cesium calcium sulfide Cs6CaS4 [P6_3mc] by r2SCAN+rVV10 => average phonon frequency of the Cs atoms 56 cm⁻¹, average phonon frequency of the Ca atoms 195 cm⁻¹, average phonon frequency of the S atoms 157 cm⁻¹
CuAl intermetallic [Pmmn] by r²SCAN => 44 component of the elastic stiffness tensor in Voigt notation 83.7 GPa, 55 component of the elastic stiffness tensor in Voigt notation 82.4 GPa, 66 component of the elastic stiffness tensor in Voigt notation 64.9 GPa
Rh4Sn3Bi intermetallic [Pm] by r²SCAN => average QTAIM charge of Rh -0.63 e, average QTAIM charge of Sn 0.67 e, average QTAIM charge of Bi 0.49 e
amorphous TeO2, silicon dopant on a tellurium site, site average by r²SCAN (remark: the same calculation in HSE06 failed its lab check; a learned potential made the glass) => transition level ε(+/0) measured from the VBM 0.25 eV, acceptor ionization energy (0/−) 2.40 eV, transition level ε(−/2−) measured from the VBM 1.65 eV, transition level ε(0/2−) measured from the VBM 2.02 eV